First-principles data

Mg₃CdS₄ [P4̄m2] by DFT (LDA) → unit-cell volume 182.4 Å³, number of formula units Z 1